ZnNiP<sub>2</sub>O<sub>7</sub> in P-1 by r2SCAN+U → volume 10.6 Å³/atom
SrPdZn11 in C2/m by r2SCAN → states at the Fermi level per eV per atom of its element (Sr 4d) 1.08, states at the Fermi level per eV per atom of its element (Pd 4d) 0.23, states at the Fermi level per eV per atom of its element (Zn 3d) 0.009
Pt<sub>12</sub>InSn<sub>3</sub> in P4/mmm by r2SCAN → states at the Fermi level per eV per atom of its element (Pt 5d) 0.50, states at the Fermi level per eV per atom of its element (In 5s) 0.001, states at the Fermi level per eV per atom of its element (In 5p) 0.020, states at the Fermi level per eV per atom of its element (Sn 5s) 0.00, states at the Fermi level per eV per atom of its element (Sn 5p) 0.031
BaSrGa in C2/m by r2SCAN → plasma frequency 2.96 eV, rms Fermi velocity 4.41 ×10⁵ m/s, resistivity times mean free path 26.3 ×10⁻¹⁶ Ω m², lowest plasma frequency 2.37 eV, highest plasma frequency 3.41 eV, resistivity times mean free path along best axis 20.7 ×10⁻¹⁶ Ω m²
non-crystalline Ge<sub>31</sub>As<sub>22</sub>Se<sub>21</sub>S<sub>26</sub> (at.%) by r2SCAN+rVV10 (remark: a learned potential made the glass) → mean Born charge (As) 0.23 e, mean Born charge (Ge) 2.29 e, mean Born charge (S) -1.86 e, mean Born charge (Se) -1.41 e
TbAl<sub>2</sub>Si<sub>2</sub> in P-3m1 by r2SCAN → interband ε2 (0.5 eV) 7.5, interband ε2 (0.75 eV) 12, interband ε2 (1 eV) 19, interband ε2 (1.25 eV) 19, interband ε2 (1.5 eV) 16, interband ε2 (2 eV) 15
Sc2AgGa3 in P3m1 by r2SCAN → resistivity times mean free path, ρλ (along c) 77.73 10⁻¹⁶ Ω m²
BaCr<sub>2</sub>(SeO<sub>3</sub>)<sub>4</sub> in P-1 by r2SCAN+U → mean Bader charge (Ba) 1.71 e, mean Bader charge (Cr) 1.95 e, mean Bader charge (Se) 2.07 e, mean Bader charge (O) -1.16 e
InSbS in C2/m by HSE06 → calculated least direct gap 1.89 eV, calculated band gap with spin-orbit coupling 1.34 eV, calculated least direct gap with spin-orbit coupling 1.72 eV
WS1.485Te0.515 in R3m, random alloy by HSE06 → gaps to the conduction edge at other points (near k = (0.33, 0.33, 0.5)) 1.66 eV, gaps to the conduction edge at other points (near k = (0.33, 0.33, 0)) 1.70 eV
Ag<sub>2</sub>FeSnSe<sub>4</sub>(110) surface in Pmn2<sub>1</sub>, Sn termination above Se by r2SCAN+rVV10 → moment within spheres of topmost atoms (Fe) 3.54 μB
SrAgGa<sub>4</sub> in Cmcm by r2SCAN → interband ε2 (3 eV) 11, interband ε2 (5 eV) 3.9
Rb<sub>3</sub>CrO<sub>4</sub> in I-42m by LDA+U → largest spin moment on one atom 1.032 μB
Sc<sub>6</sub>As<sub>3</sub>TeS<sub>2</sub> in C2/m by r2SCAN → elastic constant (C44) 82.8 GPa, elastic constant (C55) 51.6 GPa, elastic constant (C66) 48.1 GPa, elastic constant (C15) 18.2 GPa, elastic constant (C25) -6.9 GPa, elastic constant (C35) -5.7 GPa
TiZrBi in I4/mmm by HSE06 → volume 22.0 Å³/atom
Y3NiZn3 in Imm2 by r2SCAN → magnetisation 0.036 T, spin polarisation at Fermi level 3 %
Ba<sub>2</sub>Cu<sub>7</sub>Al<sub>12</sub> in P-6 by r2SCAN → unscreened plasma energy of free electrons 3.81 eV, least unscreened plasma energy over polarisations 2.99 eV, lowest plasmon 12.72 eV, plasmonic quality −ε1/ε2 at 633 nm 0.27, sunlight absorbed by an opaque piece 31 %, daylight through a 10 nm film 16 %
Cs2PdI2Cl4 in I4/mmm by r2SCAN + spin-orbit coupling (remark: The undoped crystal's own electrons and holes change the coefficient by 10 μV/K or more up to 10¹⁸ per cm³ at 600 K and up to 10¹⁹ at 900 K, and the second set's often at heavier doping and lower temperature too. Those values, of which some even have their sign reversed, hang on the gap, and on giving electrons and holes the same relaxation time. r2SCAN usually makes a gap too narrow. HSE06 gives these bands a gap of 1.30 eV) → undoped Seebeck coefficient (600 K) -567 μV/K, undoped Seebeck coefficient (900 K) -424 μV/K
Hf<sub>3</sub>PTe<sub>3</sub> in P2<sub>1</sub>/m by SevenNet-0 (machine-learned potential) → bulk modulus 60 GPa
Ba<sub>2</sub>AcPuO<sub>6</sub> in P2<sub>1</sub>/c by r2SCAN → magnetic moment 0.00 μB/atom
NaY(BH<sub>4</sub>)<sub>4</sub> in C222<sub>1</sub> by r2SCAN → mean Bader basin volume (Na) 10.3 Å³, mean Bader basin volume (Y) 13.7 Å³, mean Bader basin volume (B) 4.0 Å³, mean Bader basin volume (H) 11.3 Å³
AgHP<sub>2</sub>O<sub>6</sub> in C2/c by r2SCAN+rVV10 → hole mass (at 7° from the normal to the bc plane) 2.5 m_e, hole mass (along b) 4.5 m_e, hole mass (at 7° from c) 8.2 m_e
La<sub>2</sub>O(O<sub>2</sub>)<sub>2</sub>(001) surface in C2/m by r2SCAN → surface energy 0.58 J/m2
Ca<sub>2</sub>MnRhO<sub>6</sub> in C2/m by r2SCAN+U → resistivity times mean free path along worst axis 35.0 ×10⁻¹⁶ Ω m², spin polarisation of current -100 %